{"formula": "TlAuPdZr", "sg": "F-43m", "xc": "DFT (r2SCAN)", "unit cell volume (Z = 4) [Å³]": 305.0}
{"formula": "Ga2Fe5V", "sg": "I4_1/amd", "xc": "DFT (PBE)", "unit cell volume (32 atoms) [Å³]": 371.2}
{"formula": "InSc2N3", "sg": "P-3m1", "xc": "DFT (PBE)", "unit cell volume (6 atoms) [Å³]": 72.21}
{"formula": "Mn7Cl12", "sg": "R-3m", "xc": "r2SCAN+U+rVV10", "unit cell volume (hexagonal axes) [Å³]": 1293, "number of atoms in the cell": 57, "volume per atom [Å³]": 22.68}
{"formula": "W3V2Hf2", "sg": "R-3m", "xc": "SevenNet-0 (machine-learned potential)", "unit cell volume (hexagonal axes, 21 atoms) [Å³]": 351.2}
{"formula": "NiPd2Zn", "sg": "I4/mmm", "xc": "DFT (r2SCAN)", "unit cell volume (8 atoms) [Å³]": 107.4}
{"formula": "YTaCo2", "sg": "P4/mmm", "xc": "DFT (r2SCAN)", "unit cell volume [Å³]": 66.80, "number of atoms in the cell": 4}
{"formula": "Ag2In", "sg": "Pmm2", "xc": "PET-OMAD-S (machine-learned potential)", "unit cell volume (12 atoms) [Å³]": 225.3, "volume per atom [Å³]": 18.77}